Computed values

When tetragonal Mg₃₀CrTiO₃₂ in P4/mmm is calculated with r2SCAN+U, the E(VB) − E(VB−1) in the spin channel of the valence-band maximum is 0.00 eV and the absolute energy difference between the majority- and minority-spin VBMs is 0.05 eV.
We ran r2SCAN+rVV10 on US2Br2 in C2/m and found that its E(VB) − E(VB−1) in the spin channel of the valence-band maximum is 0.00 eV.
When triclinic Li₄FeO₄ in P1̄ is calculated with r2SCAN+U, the E(VB) − E(VB−1) in the spin channel of the valence-band maximum is 0.16 eV.
When K3CeSb2O6 in P-3m1 is calculated with r2SCAN+U, the E(VB) − E(VB−1) in the spin channel of the valence-band maximum is 2.55 eV and the absolute energy difference between the majority- and minority-spin VBMs is 2.52 eV.